Compound & Symmetry & System & Functional & Median free path (heat carriers) [nm] & Median speed (heat carriers) [km/s] & Median lifetime (heat carriers) [ps] \\
\hline
tetragonal chalcocite (Cu$_2$S) & - & calculated at 300 K & DFT (r2SCAN) & 12 & 2.0 & 6.6 \\
Al1 Cu1 S1 Se1 & I2$_1$2$_1$2$_1$ & calculated at 600 K & DFT (r2SCAN) & 60 & 2.6 & 21 \\
Ge1 S1 Se1 & Pmm2 & calculated at 600 K & r2SCAN+rVV10 & 16 & 3.6 & 4.8 \\
In2GeTe & I-42d & at 300 K & r2SCAN+rVV10 & 94 & 1.7 & 53 \\
Ba3 Mg2 Sb4 & C2/m & calculated at 600 K & r2SCAN+rVV10 & 9.3 & 1.7 & 5.7 \\
tetragonal SiS$_2$ & - & calculated at 600 K & DFT (r2SCAN) & 20 & 2.9 & 6.7 \\
Al1 O3 Y1 & R$\bar{3}$c & calculated at 300 K & DFT (r2SCAN) & 2.0 & 3.3 & 0.66 \\
Ba2 O2 Ru1 Se2 & C2/m & calculated at 600 K & DFT (r2SCAN) & 11 & 2.0 & 5.5 \\